Calculations on MgNiGa (I4mm, tetragonal) with DFT-r2SCAN yield a unit cell volume of 86.27 Å³ and a number of atoms in the cell of 6.

With DFT-PBEsol, we obtain for Mg2Pb2SnSe5 (I4/mmm, tetragonal) a unit cell volume (20 atoms) of 503.5 Å³ and a volume per atom of 25.18 Å³.

With r²SCAN+D3(BJ), we obtain for C12H16HgN2S8 (C2/m, monoclinic) a unit cell volume (78 atoms) of 1058 Å³.

With PET-OMat-S (machine-learned potential), we obtain for AlIn2GaTe4 (I422, tetragonal) a unit cell volume of 491.8 Å³ and a number of atoms in the cell of 16.

With DFT-PBEsol, we obtain for KBiSSe (R3m, rhombohedral) a unit cell volume (hexagonal axes) of 337.3 Å³ and a number of formula units Z of 3.

With vdW-DF-cx, we obtain for Ta5Se2 (I4/mmm, tetragonal) a unit cell volume of 257.6 Å³, a number of atoms in the cell of 14 and a volume per atom of 18.40 Å³.

With DFT-r2SCAN, we obtain for TlTiS2 (R-3m) a unit cell volume (hexagonal axes, Z = 3) of 258.1 Å³.

With r²SCAN+rVV10, we obtain for GaAlBiSb (Cc, monoclinic) a unit cell volume (16 atoms) of 483.2 Å³ and a volume per atom of 30.20 Å³.

With r²SCAN+SOC, we obtain for Ru3PdAl4 (Pmmm, orthorhombic) a unit cell volume (8 atoms) of 107.2 Å³ and a volume per atom of 13.40 Å³.

Calculations on K2MoCl6 (Fm-3m) with PET-OMat-S (machine-learned potential) yield a unit cell volume of 1016 Å³ and a number of atoms in the cell of 36.

With SevenNet-0 (machine-learned potential), we obtain for AlSn2TaO6 (Fm-3m, cubic) a unit cell volume (40 atoms) of 486.4 Å³.

With DFT-PBEsol, we obtain for KNaIn2Si2 (P4mm, tetragonal) a unit cell volume of 156.8 Å³, a number of atoms in the cell of 6 and a volume per atom of 26.13 Å³.

Calculations on Co3IrBe4 (Cmmm, orthorhombic) with DFT-PBE yield a unit cell volume (Z = 2) of 150.1 Å³ and a volume per atom of 9.380 Å³.

Calculations on CePuH4 (P4/mmm, tetragonal) with DFT-r2SCAN yield a unit cell volume (6 atoms) of 80.34 Å³.

Calculations on NaTaO3 (R3c, rhombohedral) with PET-OMat-S (machine-learned potential) yield a unit cell volume (hexagonal axes, Z = 6) of 366.8 Å³ and a volume per atom of 12.23 Å³.

With DFT-PBE, we obtain for TaNbCo3Ga (P-6m2, hexagonal) a unit cell volume (12 atoms) of 159.9 Å³ and a volume per atom of 13.33 Å³.

With DFT-r2SCAN, we obtain for Ta2Pd2GeSi (Pmc21) a unit cell volume of 184.1 Å³, a number of formula units Z of 2 and a volume per atom of 15.34 Å³.

Calculations on Ni4Zn3Ge (I4/mmm, tetragonal) with DFT-r2SCAN yield a unit cell volume (Z = 2) of 187.4 Å³ and a volume per atom of 11.71 Å³.

With r²SCAN+D3(BJ)-ATM, we obtain for HfTiSn4Al6 (I-42m, tetragonal) a unit cell volume of 467.7 Å³ and a number of formula units Z of 2.

Calculations on Pd2MnIn (P4/mmm, tetragonal) with DFT-r2SCAN yield a unit cell volume (4 atoms) of 65.12 Å³ and a volume per atom of 16.28 Å³.

Calculations on GaSbP2 (Ima2, orthorhombic) with DFT-PBEsol yield a unit cell volume (Z = 8) of 699.7 Å³.

With PBE+D3(BJ), we obtain for AsSbSeTe2 (R3m, rhombohedral) a unit cell volume (hexagonal axes, Z = 3) of 412.8 Å³.

Calculations on Mo3NiB3 (Cmcm, orthorhombic) with MACE-MPA-0 (machine-learned potential) yield a unit cell volume of 288.0 Å³ and a number of formula units Z of 4.

With HSEsol, we obtain for MgZnO2 (Pmc21, orthorhombic) a unit cell volume of 92.64 Å³ and a number of formula units Z of 2.